| Crystal | Symmetry | System | Theory | Remark | Result |
|---|---|---|---|---|---|
| PrYTe2 | R-3m | - | r2SCAN+rVV10 | - | width of the spectral range with hyperbolic behavior 0.00 eV; chroma √(a*² + b*²) 35; lightness in CIE L*a*b* colour space 55; CIELAB a* 24; color coordinate b* 26; smallest principal plasma frequency ħω_p 4.80 eV |
| Fm-3m Pt(111) on Cc Cu2SiS3(010) | - | - | r2SCAN+rVV10 | - | closest atomic contact across the interface 2.25 Å; interface dipole potential step ΔV 0.84 eV |
| cubic pyrochlore Ca2Ta2O7 | - | uniaxial [111] strain of -4.5%, laterally clamped | r2SCAN | without LO-TO splitting | highest optical phonon frequency at Γ 985 1/cm |
| HfTaW2 | R3m | - | r2SCAN | - | ΔE_f -0.12 eV per atom |
| CaPdF5 | C2/c | - | r2SCAN | - | E above hull 23 meV per atom; E_coh per atom 4.15 eV per atom; ρ_calc 3.72 g/cm3 |
| MnCu5Al2 | P4/mmm | - | r2SCAN | - | shortest Cu–Al distance 2.52 Å; minimum Cu–Cu interatomic distance 2.52 Å; shortest Mn–Cu distance 2.55 Å |
| non-crystalline HfO2-SiO2 (34 mol% SiO2, balance HfO2) | - | - | r2SCAN+rVV10 | a learned potential made the glass | harmonic c_V at 100 K 0.135 kJ/(kg K); harmonic c_V at 150 K 0.201 kJ/(kg K); harmonic c_V at 200 K 0.254 kJ/(kg K); harmonic c_V at 250 K 0.296 kJ/(kg K); harmonic c_V at 300 K 0.329 kJ/(kg K); harmonic c_V at 400 K 0.374 kJ/(kg K) |
| CsVAs2O7 | C2 | - | PBEsol | - | maximum atom-resolved spin moment 1.403 μ_B |
| C13H22O | P-1 | - | r2SCAN+rVV10 | - | ΔE_f -0.14 eV per atom |
| TbTaO4 | C2/c | interstitial Tb | r2SCAN with HSE06 band edges | further charges may be stable | PL FWHM (300 K, hole capture, initial charge +2) 0.51 eV |
| Cu3TaTe2Se2 | Cmm2 | - | r2SCAN+rVV10 | - | elastic stiffness C11 88.6 GPa; elastic stiffness C12 23.1 GPa; elastic stiffness C13 22.2 GPa; elastic stiffness C22 68.6 GPa; elastic stiffness C23 20.0 GPa; elastic stiffness C33 75.9 GPa |
| Ge2Si | P3m1 | -2.25% biaxial strain in the (0001) plane, other dimensions held | GW (G0W0 from HSE06) | - | calculated minimum direct band gap 2.045 eV |